Simulation summary

| formula | space group | functional | elastic constant C11 [GPa] | elastic constant C12 [GPa] | elastic constant C13 [GPa] | elastic constant C33 [GPa] | elastic constant C44 [GPa] | elastic constant C66 [GPa] |
|---|---|---|---|---|---|---|---|---|
| Ta5VW2 | I4/mmm | r2SCAN | 306 | 180 | 157 | 306 | 57.5 | 70.0 |